GeSnS (Ge fraction 0.375) in Pnma, #62, disordered solid solution by HSE => calculated E<sub>gap</sub> 1.40 eV
orthorhombic AuZnPd<sub>2</sub>Sc<sub>2</sub> in Amm2, #38 by r²SCAN => softest optical mode frequency at q = 0 (negative if unstable) 34.53 1/cm
tetragonal Co<sub>5</sub>Fe<sub>4</sub>(211) surface in I4/mmm, #139 by r²SCAN => E<sub>surf</sub> 2.81 J/m²
tetragonal Zn<sub>4</sub>Y in I4/mmm, #139 by r²SCAN => CIELAB lightness L* 84, CIELAB a* 2, b* -1, CIELAB chroma C* 2
a-SiLaON (37.3 at.% Si, 2.8 at.% La, 22.2 at.% O and 37.7 at.% N) by r2SCAN+rVV10 (remark: a learned potential made the glass) => ρ 3.195 g/cm3, modulus of elasticity 170.833 GPa, mean coordination of the cations 4.216, mean nearest-neighbour bond distance 1.812 Å, formation energy E<sub>f</sub> -1.743 eV atom⁻¹
Mn2InO4 in I41/amd by r2SCAN+U => mass density 5.62 g/cm3
hexagonal CuLa<sub>3</sub>SiS<sub>7</sub> in P6<sub>3</sub>, #173, Al<sub>Si</sub>, optimal growth conditions for forming the defect by r2SCAN with HSE06 band edges (remark: further charges may be stable) => formation energy ΔE<sub>f</sub> with the Fermi level at the center of the bandgap -0.55 eV
BeC2 in P42/mnm by BEEF-vdW => softest optical mode frequency at q = 0 (negative if unstable) -435.9 1/cm
tetragonal Al<sub>2</sub>CTe in I-42d, #122, electron carriers by HSE06+SOC => peak τ-scaled power factor σS²/τ at 600 K under the constraint abs(S) ≥ 100 μV K⁻¹ 6.6 ×10¹⁰ W/(m K² s), peak τ-scaled power factor σS²/τ at 900 K under the constraint abs(S) ≥ 100 μV K⁻¹ 15 ×10¹⁰ W/(m K² s)
triclinic SrMg<sub>2</sub>As<sub>2</sub>O<sub>8</sub> in P-1, #2 by r²SCAN => formation energy per atom -2.33 eV atom⁻¹
orthorhombic In<sub>2</sub>BaSb<sub>4</sub> in Pnma, #62 by derived from G0W0@HSE06 => G₀W₀ quasiparticle gap opening relative to HSE06 0.05 eV
FePdCu2 in P4mm, +1% uniaxial strain along [100] by MACE-MPA-0 (machine-learned potential) => softest optical mode frequency at q = 0 (negative if unstable) 107.2 1/cm
Si<sub>24</sub>As<sub>30</sub>Te<sub>26</sub>Se<sub>20</sub> glass by r2SCAN+rVV10 (remark: a learned potential made the glass) => ρ 4.22 g/cm3
trigonal Mo<sub>3</sub>W<sub>4</sub>Nb<sub>2</sub> in P-3m1, #164 by GGA-PBEsol => ρ(300 K) 5.1 μΩ cm
orthorhombic Tl<sub>2</sub>S<sub>3</sub> in Cmc2<sub>1</sub>, #36 by r2SCAN+rVV10 => distance between nearest sulfur atoms 2.08 Å, shortest Tl–S bond length 3.08 Å
rhombohedral Mg<sub>3</sub>B<sub>7</sub>O<sub>13</sub>F in R3c, #161 by r²SCAN => ω<sub>max</sub> 1432 1/cm, frequency of the uppermost LO branch as q → 0 1432 1/cm, ⟨ω<sub>ph</sub>⟩ 639 1/cm, Debye temperature from the mean phonon frequency 1226 K, widest phononic band gap 147 1/cm, ZPE 118.8 meV/atom
hexagonal Hf<sub>2</sub>PTe in P6<sub>3</sub>/mmc, #194 by r²SCAN => C<sub>abs</sub>/V of a small sphere in water (400–700 nm) 18 μm²/μm³, C<sub>abs</sub>/V of a small sphere in water (700–1350 nm) 6.0 μm²/μm³
rhombohedral W<sub>5</sub>Nb<sub>2</sub> in R-3m, #166 by r²SCAN => atomic volume 16.4 Å³/atom
tetragonal Mn<sub>4</sub>ZrCaSi<sub>4</sub> in P4/mmm, #123 by r²SCAN => net spin moment 0.00 μ_B/atom
tetragonal Pt<sub>4</sub>Mo<sub>5</sub> in I4/mmm, #139 by r²SCAN => C<sub>abs</sub>/V of a small sphere in water (400–700 nm) 9.3 μm²/μm³, C<sub>abs</sub>/V of a small sphere in water (700–1350 nm) 3.0 μm²/μm³
tetragonal Cu<sub>2</sub>Ni<sub>2</sub>La in I4/mmm, #139 by r²SCAN => average QTAIM charge of La 1.44 e, average QTAIM charge of Ni -0.53 e, average QTAIM charge of Cu -0.19 e
rhombohedral Ti<sub>2</sub>PS<sub>2</sub> in R-3m, #166 by rVV10 (remark: without LO-TO splitting) => top zone-centre optical mode 393 1/cm
orthorhombic Zn<sub>4</sub>Au<sub>4</sub>Zr<sub>3</sub> in Immm, #71 by r²SCAN => electronic DOS at the Fermi energy 0.47 per eV per atom
CoNiZn4 in Cmmm by r²SCAN => net spin moment 0.00 μ_B/atom